Calculated properties

MnH2F4 (No. 43) by r²SCAN+U+rVV10 → net moment m per formula unit 0.00 μ_B
Ba2ScAlO5 (No. 194) by HSE06 hybrid DFT → magnetic moment per formula unit 0.00 μB
alpha-manganese(II) sulfide by rVV10 (remark: in its own antiferromagnetic order) → net moment m per formula unit 0.00 μ_B
Ba2HgNpS6 (No. 14) by r²SCAN+rVV10 → net moment m per formula unit 0.00 μ_B
Nb2Te (No. 129) by r2SCAN meta-GGA (remark: the magnetic order is undecided) → magnetic moment per formula unit 0.07 μB
CsMnF5 (Immm) by r²SCAN+U → net moment 0.00 μB/formula unit
Mn3Pd2Ni2 (No. 160) by DFT (PBE) (remark: not the ground state; doubtful) → M_tot 4.98 μB per formula unit
L10 NiFe (P4/mmm) by DFT (PBE) → magnetic moment per formula unit 3.24 μB
B4C3 (I-43d) by r2SCAN meta-GGA → net magnetic moment 0.00 μB/formula unit
2H-barium nickelate (No. 194) by r²SCAN+U → net magnetic moment 0.00 μB/formula unit
Sr8As2Te5 (No. 166) by r²SCAN+rVV10 → magnetic moment 0.00 μB/formula unit
BiScIrO6 (No. 188) by r²SCAN+rVV10 (remark: the magnetic order is undecided) → net magnetic moment 0.00 μB per formula unit
CuFe2CrS5 (No. 62) by r2SCAN meta-GGA → magnetic moment per formula unit 0.00 μB
Ca3Fe2PbO9 (No. 164) by HSE12s (remark: doubtful: it relaxed to a cell whose proportions differ from the given one's by over 8%; another spin order may be lower) → total spin moment 8.00 μB/formula unit
RbCrMo2O8 (No. 164) by r2SCAN meta-GGA → magnetic moment 0.00 μB per formula unit
Al2WO6 (P-31m) by r2SCAN meta-GGA → total spin moment per formula unit 0.00 μB